amorphous InGaZnO4, Pt on In's site; HSE06 (remark: this method failed its lab check; a learned potential made the glass); standard deviation of the thermodynamic transition level ε(+1/0) with respect to the VBM, over sites 0.61 eV; standard deviation of the thermodynamic transition level ε(0/-1) with respect to the VBM, over sites 0.39 eV; standard deviation of the thermodynamic transition level ε(-2/-3) with respect to the VBM, over sites 0.34 eV
glassy Si0.4286N0.5714, substitutional Br on the N site; HSE06 (remark: this method failed its lab check in oxides; a learned potential made the glass); standard deviation of the thermodynamic transition level ε(+2/0) with respect to the VBM, over sites 0.39 eV
glassy Al40O60, substitutional I on the O site; HSE06 (remark: this method failed its lab check; a learned potential made the glass; the carrier often lies away from the defect); standard deviation of the thermodynamic transition level ε(+1/0) with respect to the VBM, over sites 0.25 eV; standard deviation of the thermodynamic transition level ε(0/-1) with respect to the VBM, over sites 0.68 eV; standard deviation of the thermodynamic transition level ε(+1/-1) with respect to the VBM, over sites 0.42 eV
glassy O71.43Ta28.57, substitutional Be on the Ta site; HSE06 (remark: this method failed its lab check; a learned potential made the glass); standard deviation of the thermodynamic transition level ε(-1/-2) with respect to the VBM, over sites 0.45 eV; standard deviation of the thermodynamic transition level ε(-2/-3) with respect to the VBM, over sites 0.17 eV; standard deviation of the thermodynamic transition level ε(-1/-3) with respect to the VBM, over sites 0.22 eV
glassy O66.67Si33.33, substitutional S on the O site; HSE06 (remark: this method failed its lab check; a learned potential made the glass; HSE06 spreads holes too much in silica); standard deviation of the thermodynamic transition level ε(+2/+1) with respect to the VBM, over sites 0.39 eV; standard deviation of the thermodynamic transition level ε(+1/0) with respect to the VBM, over sites 0.06 eV; standard deviation of the thermodynamic transition level ε(+2/0) with respect to the VBM, over sites 0.19 eV
hydrogenated amorphous silicon, with 10% H, H vacancy defect; HSE06 (remark: this method failed its lab check in oxides; a learned potential made the glass); standard deviation of the thermodynamic transition level ε(+1/0) with respect to the VBM, over sites 0.14 eV; standard deviation of the thermodynamic transition level ε(0/-1) with respect to the VBM, over sites 0.18 eV
glassy O66.67Si16.67Zr16.67, substitutional Bi on the Zr site; HSE06 (remark: this method failed its lab check; a learned potential made the glass); standard deviation of the thermodynamic transition level ε(0/-1) with respect to the VBM, over sites 0.17 eV; standard deviation of the thermodynamic transition level ε(-1/-2) with respect to the VBM, over sites 0.28 eV
glassy O66.67Te33.33, O vacancy defect; HSE06 (remark: this method failed its lab check; a learned potential made the glass); standard deviation of the thermodynamic transition level ε(+2/-2) with respect to the VBM, over sites 0.15 eV
glassy Al20La20O60, B at an interstitial site; HSE06 (remark: this method failed its lab check; a learned potential made the glass); standard deviation of the thermodynamic transition level ε(+3/+2) with respect to the VBM, over sites 0.28 eV; standard deviation of the thermodynamic transition level ε(+2/+1) with respect to the VBM, over sites 0.20 eV; standard deviation of the thermodynamic transition level ε(+3/+1) with respect to the VBM, over sites 0.23 eV
amorphous Ga2O3, As on Ga's site; HSE06 (remark: this method failed its lab check; a learned potential made the glass; often metastable); standard deviation of the thermodynamic transition level ε(0/-1) with respect to the VBM, over sites 0.44 eV
amorphous La2O3, Yb on La's site; HSE06 (remark: this method failed its lab check; a learned potential made the glass); standard deviation of the thermodynamic transition level ε(+1/0) with respect to the VBM, over sites 0.24 eV; standard deviation of the thermodynamic transition level ε(0/-1) with respect to the VBM, over sites 0.26 eV
glassy Hf18.18La18.18O63.64, substitutional N on the O site; HSE06 (remark: this method failed its lab check; a learned potential made the glass); standard deviation of the thermodynamic transition level ε(+1/0) with respect to the VBM, over sites 0.21 eV; standard deviation of the thermodynamic transition level ε(0/-1) with respect to the VBM, over sites 0.42 eV; standard deviation of the thermodynamic transition level ε(+1/-1) with respect to the VBM, over sites 0.17 eV
amorphous La2Si2O7, Al on Si's site; HSE06 (remark: this method failed its lab check; a learned potential made the glass; the carrier often lies away from the defect); standard deviation of the thermodynamic transition level ε(0/-1) with respect to the VBM, over sites 0.17 eV